Computed values

r2SCAN+U predicts that ZnCo7B16O32 (C2) has a unit-cell volume (Z = 2) of 884.8 Å³. r2SCAN+rVV10 predicts that rock-salt KBr (Fm-3m) has a unit-cell volume of 279.8 Å³ and a number of atoms in the cell of 8. PBEsol predicts that Na2Li2ZrO4 (C2/m) has a unit-cell volume (18 atoms) of 216.1 Å³ and a volume per atom of 12.01 Å³. rSCAN predicts that alpha-Ge has a unit-cell volume of 184.0 Å³ and a number of atoms in the cell of 8. rev-vdW-DF2 predicts that 2H-WSe2 (P6_3/mmc) has a unit-cell volume of 123.7 Å³ and a number of atoms in the cell of 6. r2SCAN predicts that Ca2Pd2Ag (Immm) has a unit-cell volume (10 atoms) of 218.0 Å³ and a volume per atom of 21.80 Å³. PET-MAD-S 1.6+D3(BJ) (machine-learned potential) predicts that Cu4Al4Te3SeS4 (P1) has a unit-cell volume of 343.8 Å³ and a number of formula units Z of 1. MS-B86bl gives CaAlSiN3 (P2_1) a unit-cell volume (Z = 2) of 143.4 Å³ and a volume per atom of 11.95 Å³. r2SCAN predicts that AgAu7 (Fm-3m) has a unit-cell volume (32 atoms) of 561.9 Å³. PBEsol predicts that PNbSe4 (Cmmm) has a unit-cell volume of 274.9 Å³, a number of formula units Z of 2 and a volume per atom of 22.91 Å³. MACE-MPA-0 (machine-learned potential) predicts that K2NiF4-type Sr2SnO4 (I4/mmm) has a unit-cell volume of 214.2 Å³ and a number of atoms in the cell of 14. r2SCAN+rVV10 gives K2RuBr6 (I4/mmm) a unit-cell volume of 531.5 Å³ and a number of atoms in the cell of 18. r2SCAN0+SOC gives LaIn2AuO6 (P-1) a unit-cell volume of 135.4 Å³ and a number of formula units Z of 1. PBEsol gives GaAlN2 (C2) a unit-cell volume (24 atoms) of 252.6 Å³. MACE-MPA-0 (machine-learned potential) gives Ga2AlNAs2 (Imm2) (remark: doubtful: it relaxed to a cell whose proportions differ from the given one's by over 8%) a unit-cell volume (Z = 2) of 222.0 Å³. PBEsol gives Ta8N5 (P4/mmm) a unit-cell volume of 161.2 Å³ and a number of formula units Z of 1. r2SCAN gives NaCo3Se6 (Cm) a unit-cell volume of 440.2 Å³ and a number of atoms in the cell of 20. PBE gives HfZrMoN3 (P3m1) a unit-cell volume (12 atoms) of 135.3 Å³. PBEsol gives Sn (P6_3/mmc) a unit-cell volume of 278.8 Å³, a number of atoms in the cell of 8 and a volume per atom of 34.85 Å³. MACE-MPA-0 (machine-learned potential) predicts that RhTi5Al6 (P4/mmm) has a unit-cell volume (12 atoms) of 189.3 Å³. SevenNet-l3i5 (machine-learned potential) predicts that CuAgB2F10 (P4) has a unit-cell volume (Z = 1) of 176.2 Å³. rev-vdW-DF2 gives SbAsO3 (Cc) a unit-cell volume of 337.4 Å³ and a number of atoms in the cell of 20. PBEsol gives KIn2TaSe4 (I-42m) a unit-cell volume (16 atoms) of 469.4 Å³ and a volume per atom of 29.34 Å³. r2SCAN+rVV10 predicts that Tl2CdSiS4 (I-42m) has a unit-cell volume of 385.1 Å³, a number of formula units Z of 2 and a volume per atom of 24.07 Å³.